Calculations on La3SbO3 in C2/m with r²SCAN with spin–orbit coupling (remark: The undoped crystal's own electrons and holes change the coefficient by 10 μV/K or more up to 10¹⁸ per cm³ at 900 K, and the second set's often at heavier doping and lower temperature too. Those values hang on the gap, and on giving electrons and holes the same relaxation time. r2SCAN usually makes a gap too narrow. HSE06 gives these bands a gap of 1.26 eV) yield an undoped electrical conductivity over relaxation time along the best-conducting direction at 600 K of 0.0035 ×10¹⁸ per Ω m s, an undoped electrical conductivity over relaxation time along the best-conducting direction at 900 K of 0.16 ×10¹⁸ per Ω m s, an undoped electrical conductivity over relaxation time along the second principal axis at 600 K of 0.00055 ×10¹⁸ per Ω m s, an undoped electrical conductivity over relaxation time along the second principal axis at 900 K of 0.016 ×10¹⁸ per Ω m s, an undoped σ/τ along the least conducting axis at 600 K of 0.00033 ×10¹⁸ per Ω m s and an undoped σ/τ along the least conducting axis at 900 K of 0.011 ×10¹⁸ per Ω m s.